formula; space group; theory; volume of the unit cell (8 atoms) [Å³]; volume per atom [Å³]
ordered Hf0.25Ti0.75Si; Pm, #6; PBE; 124.2; 15.52